DFT results

Calculations on CdTe with PBEsol yield a volume of the conventional unit cell (8 atoms) of 273.3 Å³.
Calculations on O9Ru3Y in Cmc2_1 with r2SCAN+rVV10 yield a volume of the conventional unit cell of 1286 Å³, a number of formula units Z of 8 and a volume per atom of 12.37 Å³.
Calculations on Mo4Pd5Pt3 in C2 with SOGGA yield a volume of the conventional unit cell of 348.1 Å³ and a number of formula units Z of 2.
Calculations on NbRu2Ti2V2Zr in P-4m2 with PBEsol yield a volume of the conventional unit cell of 122.2 Å³ and a number of formula units Z of 1.
With PBEsol, we obtain for Cd4S3Se in Pm a volume of the conventional unit cell of 204.5 Å³ and a number of formula units Z of 1.
Calculations on F4Ge in I-43m with r2SCAN+rVV10 yield a volume of the conventional unit cell of 146.4 Å³ and a number of formula units Z of 2.
With r²SCAN, we obtain for Co4GeMn3 in I4/mmm a volume of the conventional unit cell of 192.8 Å³, a number of atoms in the cell of 16 and a volume per atom of 12.05 Å³.
With PBE, we obtain for Ge3HfN8SiSn in Pm a volume of the conventional unit cell (14 atoms) of 192.0 Å³.